Computed values

Compound & Symmetry & Theory & Remark & Result \\
\hline
LiOs₂W & Fm-3m, #225 & r²SCAN & - & conventional cell volume (16 atoms) 220.8 Å³; volume per atom 13.80 Å³ \\
SnGe4C7 & P3m1 & r²SCAN & - & conventional cell volume 139.8 Å³; number of atoms in the cell 12 \\
Ge₅O₂₅V₆ & R-3, #148 & r²SCAN & - & conventional cell volume (hexagonal axes, 108 atoms) 1686 Å³; volume per atom 15.61 Å³ \\
TaWMo2Se8 & P-6m2 & optB88-vdW & - & conventional cell volume 264.4 Å³; number of atoms in the cell 12 \\
Ba₂O₆TaTl & Fm-3m, #225 & r²SCAN & - & conventional cell volume (Z = 4) 600.0 Å³ \\
NbS2 & I41/a & MACE-MPA-0 (machine-learned potential) & doubtful: it relaxed to a cell whose proportions differ from the given one's by over 8% & conventional cell volume 982.1 Å³; number of atoms in the cell 48; volume per atom 20.46 Å³ \\
antimonselite (Sb₂Se₃) & - & GGA-PBEsol & - & conventional cell volume (Z = 4) 532.6 Å³; volume per atom 26.63 Å³ \\
LiCdPSe4 & I-4 & GGA-PBEsol & - & conventional cell volume (14 atoms) 367.3 Å³ \\
InRhSm & P-62m, #189 & GGA-PBE & - & conventional cell volume 200.2 Å³; number of formula units Z 3 \\
Nb₃S₆Tl & P-62m, #189 & r²SCAN & - & conventional cell volume 238.8 Å³; number of atoms in the cell 10; volume per atom 23.88 Å³ \\
MoNbO₈V & Cm, #8 & r²SCAN & - & conventional cell volume (Z = 2) 295.6 Å³; volume per atom 13.43 Å³ \\
Fe₄Li₃MoO₈ & C2/m, #12 & r²SCAN+U & - & conventional cell volume (32 atoms) 309.8 Å³; volume per atom 9.680 Å³ \\